* CsAgCl2 in Cmcm: r2SCAN+rVV10 rms displacement of Cl along the a axis at 298 K 0.164 Å, rms vibrational amplitude of Cl in the b direction at 298 K 0.164 Å, root-mean-square displacement of chlorine along the c axis at 298 K 0.154 Å
* CrTiF6 in P-1: r2SCAN+U rms displacement of F along the a axis at 298 K 0.107 Å, rms vibrational amplitude of F in the b direction at 298 K 0.107 Å, root-mean-square displacement of fluorine along the c axis at 298 K 0.106 Å
* double perovskite Sr2CeIrO6: r²SCAN rms displacement of Ir along the a axis at 298 K 0.055 Å, rms vibrational amplitude of Ir in the b direction at 298 K 0.054 Å, root-mean-square displacement of iridium along the c axis at 298 K 0.055 Å, rms displacement of O along the a axis at 298 K 0.092 Å, rms vibrational amplitude of O in the b direction at 298 K 0.094 Å, root-mean-square displacement of oxygen along the c axis at 298 K 0.093 Å
* perovskite sodium antimonate in Pnma, No. 62: r²SCAN rms displacement of O along the a axis at 298 K 0.082 Å, rms vibrational amplitude of O in the b direction at 298 K 0.081 Å, root-mean-square displacement of oxygen along the c axis at 298 K 0.077 Å
* NaNd2OsO6 in P21/c: r²SCAN rms displacement of Os along the a axis at 298 K 0.059 Å, rms vibrational amplitude of Os in the b direction at 298 K 0.057 Å, root-mean-square displacement of osmium along the c axis at 298 K 0.059 Å, rms displacement of O along the a axis at 298 K 0.087 Å, rms vibrational amplitude of O in the b direction at 298 K 0.082 Å, root-mean-square displacement of oxygen along the c axis at 298 K 0.089 Å
* LaCuSb2 in P4/nmm, No. 129: r2SCAN+rVV10 root-mean-square displacement of lanthanum along the c axis at 298 K 0.092 Å, root-mean-square displacement of lanthanum perpendicular to the c axis at 298 K 0.081 Å, root-mean-square displacement of copper along the c axis at 298 K 0.109 Å, root-mean-square displacement of copper perpendicular to the c axis at 298 K 0.155 Å, root-mean-square displacement of antimony along the c axis at 298 K 0.118 Å, root-mean-square displacement of antimony perpendicular to the c axis at 298 K 0.090 Å
* BaB4O7 in Pmn21: r²SCAN rms displacement of O along the a axis at 298 K 0.062 Å, rms vibrational amplitude of O in the b direction at 298 K 0.064 Å, root-mean-square displacement of oxygen along the c axis at 298 K 0.062 Å
* CaH2P4O12 in P21/c: r²SCAN rms displacement of Ca along the a axis at 298 K 0.104 Å, rms vibrational amplitude of Ca in the b direction at 298 K 0.091 Å, root-mean-square displacement of calcium along the c axis at 298 K 0.098 Å, rms displacement of H along the a axis at 298 K 0.174 Å, rms vibrational amplitude of H in the b direction at 298 K 0.154 Å, root-mean-square displacement of hydrogen along the c axis at 298 K 0.166 Å